Computed values

tellurium(IV) oxide [No. 26]; r2SCAN and r2SCAN+rVV10; maximum clamped-ion Pockels coefficient: 2.75 pm/V